First-principles data

## NbCrGe (space group P3m1)
r2SCAN results
conventional cell volume (3 atoms): 47.21 Å³

## Lu(OH)Cl2 (space group P-1, #2)
r²SCAN+D4 results
volume of the conventional unit cell (Z = 2): 204.2 Å³

## Cs2TaOCl5 (space group I4mm)
r2SCAN results
unit cell volume (18 atoms): 547.9 Å³

## magnesium vanadium oxide (MgV2O5) (space group Cmcm, #63)
r2SCAN results
conventional cell volume: 403.6 Å³
number of formula units Z: 4

## intermetallic MoAg (space group Cmme, #67)
PBE results
cell volume (Z = 4): 135.3 Å³
volume per atom: 16.91 Å³

## intermetallic HfMo (space group Fd-3m, #227)
HISS results
unit cell volume (Z = 8): 288.6 Å³
volume per atom: 18.03 Å³

## InAl5P4As2 (space group P3m1, #156)
LDA results
volume of the unit cell: 258.4 Å³
number of formula units Z: 1
volume per atom: 21.53 Å³

## hcp Gd (space group P63/mmc)
PBE results
conventional cell volume (2 atoms): 65.78 Å³
volume per atom: 32.89 Å³

## intermetallic ThFe2 (space group Fd-3m, #227)
PBEsol results
unit cell volume: 379.9 Å³
number of atoms in the cell: 24
volume per atom: 15.83 Å³

## ordered Na0.5Li0.5PdF3 (space group R3, #146)
r2SCAN results
conventional cell volume (hexagonal axes): 380.7 Å³
number of atoms in the cell: 30

## intermetallic InTiZnGa (space group Pmmm, #47)
PBEsol results
unit cell volume (Z = 1): 65.55 Å³
volume per atom: 16.39 Å³

## Ag5PS4Cl2 (space group Amm2, #38)
r²SCAN+rVV10 results
unit-cell volume (Z = 2): 505.0 Å³
volume per atom: 21.04 Å³